Simulation summary

crystal; space group; system; theory; remark; result
SrGe2Br6; C2/m; -; r2SCAN+rVV10; without LO-TO splitting; highest phonon wavenumber at q = 0 (without LO–TO splitting) 183 cm-1
InGeTe3; P-31m, #162; (10-13)-oriented surface, outermost layer Te, subsurface Te, a half layer of Ge, Te, In, Te and Te, from the bulk band edges; r2SCAN+rVV10; -; surface electron affinity 4.71 eV
a-Zr0.9Al0.1O1.95 deposited on AlGaAs2; -; -; r2SCAN with hybrid band edges; "a learned potential made the glass; this method failed its lab check"; "conduction band offset (insulator relative to the semiconductor) 0.97 eV; valence band offset (hole barrier) 2.939 eV"
Fe5RuIr6; Immm, #71; -; r2SCAN; -; heat of formation -0.12 eV/atom
ordered In1.5Ga0.5O3; Ia-3, #206; Ga-on-In antisite defect, defect formation energy minimized over growth conditions; r2SCAN with HSE06 band edges; further charges may be stable; "ΔE_f(q = +2) with the Fermi energy at the VBM -0.86 eV; ΔE_f(q = 0) with the Fermi energy at the VBM 0.31 eV"
ordered Mg0.5Zn0.5Sc; Cmmm, #65; -; r2SCAN; -; atomic volume 21.0 Å³ per atom
U2PtC2; I4/mmm, #139; (110)-oriented surface, d_slab = 4.9 Å; PBEsol; -; magnetic moment 0.73 μB/atom
Ba7PbBe4Ti7O26; Cm, #8; -; LDA; -; atomic volume 11.7 Å³ per atom
TiFeCuGa; F-43m, #216; -; r2SCAN; -; "number of electrons in occupied 3d states per Ti atom 3.0; occupied Ti 3d band centre relative to E_F -1.90 eV; number of electrons in occupied 3d states per Fe atom 6.9; occupied Fe 3d band centre relative to E_F -1.80 eV; number of electrons in occupied 3d states per Cu atom 9.6; occupied Cu 3d band centre relative to E_F -3.79 eV"
Cs3AuGe4; Pmmn, #59; -; r2SCAN + spin-orbit coupling; The undoped crystal's own electrons and holes change the coefficient by 10 μV/K or more up to 10¹⁸ per cm³ at 900 K, and the second set's often at heavier doping and lower temperature too. Those values hang on the gap, and on giving electrons and holes the same relaxation time. r2SCAN usually makes a gap too narrow. HSE06 gives these bands a gap of 1.24 eV; "conductivity-to-relaxation-time ratio (undoped, a direction, 600 K) 0.00045 ×10¹⁸ per Ω m s; conductivity-to-relaxation-time ratio (undoped, a direction, 900 K) 0.016 ×10¹⁸ per Ω m s; intrinsic σ/τ along b at 600 K 0.00019 ×10¹⁸ per Ω m s; intrinsic σ/τ along b at 900 K 0.0068 ×10¹⁸ per Ω m s; undoped electrical conductivity over relaxation time along the c axis at 600 K 0.0022 ×10¹⁸ per Ω m s; undoped electrical conductivity over relaxation time along the c axis at 900 K 0.096 ×10¹⁸ per Ω m s"
cristobalite-type phosphoryl nitride; I2_12_12_1, #24; -; r2SCAN; -; theoretical E_g 5.81 eV
yttrium oxide fluoride (YOF); Pnma, #62; -; r2SCAN + spin-orbit coupling; -; "spin splitting ΔE_VB 0.00 meV; k-linear spin-splitting coefficient of the valence band 0.00 eV Å; spin splitting of the conduction band 0.00 meV; conduction-band spin-splitting coefficient α 0.00 eV Å"
Ti3Nb; Fm-3m; -; PBEsol; -; K_0 129 GPa
C9H7Mo2N7O6; P-1, #2; -; r2SCAN+rVV10; -; "modulus of rigidity (G) 9.9 GPa; elastic modulus (E) 25.4 GPa; Poisson ratio (ν) 0.29; D_calc 2.46 g/cc; K 12.3 GPa; A^U 15"
Y2NiSi; Amm2; -; PBEsol; -; "shear sound speed (polycrystalline) 2.602 km/s; Debye temperature from elastic constants 315.9 K"
AcRe2O8Br; C2/m, #12; -; r2SCAN shifted to the HSE06 gap; -; "direct-transition absorption onset at α = 1 × 10⁴ cm⁻¹ 3.96 eV; theoretical onset–gap separation (E_onset − E_gap) 0.11 eV; direct-transition absorption onset at α = 10 × 10⁴ cm⁻¹ 4.18 eV; direct contribution to the absorption coefficient at 589 nm 0.00 per μm; maximum theoretical PV efficiency for a 0.5-micrometer-thick absorber (direct absorption only) 0.0 %"